| formula | symmetry | theory | result |
|---|---|---|---|
| V3PtBe8 | P3m1 | DFT (r2SCAN) | ε_2 at 0.5 eV excluding the intraband (Drude) term 61; ε_2 at 0.75 eV excluding the intraband (Drude) term 46; ε_2 at 1 eV excluding the intraband (Drude) term 37; ε_2 at 1.25 eV excluding the intraband (Drude) term 28; ε_2 at 1.5 eV excluding the intraband (Drude) term 27; ε_2 at 2 eV excluding the intraband (Drude) term 23 |
| Cu4Au3In | Pmma | DFT (r2SCAN) | ε_2 at 3 eV excluding the intraband (Drude) term 7.5; ε_2 at 5 eV excluding the intraband (Drude) term 5.2 |
| BaRu₂BP | I4mm | DFT (r2SCAN) | ε_2 at 0.5 eV excluding the intraband (Drude) term 8.8; ε_2 at 0.75 eV excluding the intraband (Drude) term 9.7; ε_2 at 1 eV excluding the intraband (Drude) term 15; ε_2 at 1.25 eV excluding the intraband (Drude) term 27; ε_2 at 1.5 eV excluding the intraband (Drude) term 15; ε_2 at 2 eV excluding the intraband (Drude) term 11 |
| SrAg₂AlS₄ | I222 | DFT (r2SCAN) | ε_2 at 0.5 eV excluding the intraband (Drude) term 13; ε_2 at 0.75 eV excluding the intraband (Drude) term 9.2; ε_2 at 1 eV excluding the intraband (Drude) term 4.7; ε_2 at 1.25 eV excluding the intraband (Drude) term 2.4; ε_2 at 1.5 eV excluding the intraband (Drude) term 2.1; ε_2 at 2 eV excluding the intraband (Drude) term 2.0 |
| Zn₂Ga₈Sn | Cmmm | DFT (r2SCAN) | ε_2 at 0.5 eV excluding the intraband (Drude) term 139; ε_2 at 0.75 eV excluding the intraband (Drude) term 105; ε_2 at 1 eV excluding the intraband (Drude) term 81; ε_2 at 1.25 eV excluding the intraband (Drude) term 68; ε_2 at 1.5 eV excluding the intraband (Drude) term 48; ε_2 at 2 eV excluding the intraband (Drude) term 28 |
| Sc₅ZrRu₄ | P4/mmm | DFT (r2SCAN) | ε_2 at 0.5 eV excluding the intraband (Drude) term 72; ε_2 at 0.75 eV excluding the intraband (Drude) term 46; ε_2 at 1 eV excluding the intraband (Drude) term 27; ε_2 at 1.25 eV excluding the intraband (Drude) term 14; ε_2 at 1.5 eV excluding the intraband (Drude) term 12; ε_2 at 2 eV excluding the intraband (Drude) term 13 |
| Sc₂Rh₅AgB₂ | P4/mbm | DFT (r2SCAN) | ε_2 at 0.5 eV excluding the intraband (Drude) term 56; ε_2 at 0.75 eV excluding the intraband (Drude) term 25; ε_2 at 1 eV excluding the intraband (Drude) term 15; ε_2 at 1.25 eV excluding the intraband (Drude) term 23; ε_2 at 1.5 eV excluding the intraband (Drude) term 33; ε_2 at 2 eV excluding the intraband (Drude) term 22 |
| YZr₂Pt₉ | P4/mmm | DFT (r2SCAN) | ε_2 at 0.5 eV excluding the intraband (Drude) term 7.9; ε_2 at 0.75 eV excluding the intraband (Drude) term 7.6; ε_2 at 1 eV excluding the intraband (Drude) term 13; ε_2 at 1.25 eV excluding the intraband (Drude) term 14; ε_2 at 1.5 eV excluding the intraband (Drude) term 21; ε_2 at 2 eV excluding the intraband (Drude) term 36 |
| ScZrSb₂ | R3̄m | r2SCAN+rVV10 | ε_2 at 0.5 eV excluding the intraband (Drude) term 12; ε_2 at 0.75 eV excluding the intraband (Drude) term 14; ε_2 at 1 eV excluding the intraband (Drude) term 12; ε_2 at 1.25 eV excluding the intraband (Drude) term 11; ε_2 at 1.5 eV excluding the intraband (Drude) term 12; ε_2 at 2 eV excluding the intraband (Drude) term 14 |
| ordered Ba₀.₂Sr₀.₈Zn | P4/mmm | DFT (r2SCAN) | ε_2 at 3 eV excluding the intraband (Drude) term 3.5; ε_2 at 5 eV excluding the intraband (Drude) term 4.0 |
| CsCl-type YbIr | - | DFT (r2SCAN) | ε_2 at 3 eV excluding the intraband (Drude) term 6.7; ε_2 at 5 eV excluding the intraband (Drude) term 10 |
| SrCrCuAs₂ | I4̄m2 | DFT (r2SCAN) | ε_2 at 0.5 eV excluding the intraband (Drude) term 20; ε_2 at 0.75 eV excluding the intraband (Drude) term 19; ε_2 at 1 eV excluding the intraband (Drude) term 8.6; ε_2 at 1.25 eV excluding the intraband (Drude) term 7.0; ε_2 at 1.5 eV excluding the intraband (Drude) term 4.3; ε_2 at 2 eV excluding the intraband (Drude) term 7.7 |